{"compound": "orthorhombic Pt₄NiGa", "space_group": "Cmmm, No. 65", "system": "FM state", "method": "DFT (PBEsol)", "N(E) within ~0.4 eV of EF [states/eV per atom]": 0.853, "spin polarization near the Fermi level [%]": -10.41, "highest spin moment of any atom [Bohr magnetons]": 0.388}
{"compound": "triclinic (C₆H₁₈N₂)Cl₂", "space_group": "P-1, No. 2", "method": "r²SCAN+rVV10", "average Bader charge of C [e]": 0.24, "average Bader charge of H [e]": 0.13, "average Bader charge of N [e]": -1.09, "average Bader charge of Cl [e]": -0.77}
{"compound": "GaCl2", "space_group": "Pnna", "method": "r²SCAN+rVV10", "density [g cm⁻³]": 2.96, "formation energy ΔEcp relative to the most competing phases [meV per atom]": 30, "cohesive energy of the solid [eV/atom]": 3.11, "experiment": "density = 2.74 g/cm³ (orthorhombic, 298 K)"}
{"compound": "CdS₂ in the pyrite structure", "method": "DFT-LDA", "Eb (hydrogenic donor) [meV]": 36.9, "aB* of a hydrogen-like donor [angstrom]": 13.5, "ε_static (point-charge screening)": 14.6}
{"compound": "trigonal RbK₃Na₂Bi₂", "space_group": "P3m1, No. 156", "method": "r²SCAN+rVV10 shifted to the HSE06 gap", "calculated excess of the optical onset over the energy gap [eV]": 0.20, "direct optical absorption onset E_onset at 10 μm⁻¹ [eV]": 1.83, "α at 589 nm (direct transitions only) [per μm]": 33, "ideal solar cell efficiency η (thickness L = 0.5 μm, direct absorption) [%]": 9.3}
{"compound": "P4/nmm ZrSiSe(001) on Fd-3m ZnGa2O4(100)", "method": "r²SCAN+rVV10 with HSE06 band edges", "remark": "this method failed a lab check: a barrier's change between two metals on one substrate", "electron injection barrier [eV]": 0.23, "hole injection barrier [eV]": 4.19}
{"compound": "In2Ga2P3As", "space_group": "P-4m2", "method": "DFT (PBEsol)", "average volume per atom [Å³/atom]": 23.3}
{"compound": "orthorhombic YBO₂Se", "space_group": "Cmc2₁, No. 36", "system": "conduction electrons", "method": "r²SCAN + SOC", "thermoelectric power (TEP) at 900 K with doping of 1e+18 per cubic centimetre [uV/K]": -738, "thermoelectric power (TEP) at 900 K with doping of 1e+19 per cubic centimetre [uV/K]": -539, "thermoelectric power (TEP) at 900 K with doping of 1e+20 per cubic centimetre [uV/K]": -342, "thermoelectric power (TEP) at 900 K with doping of 1e+21 per cubic centimetre [uV/K]": -157}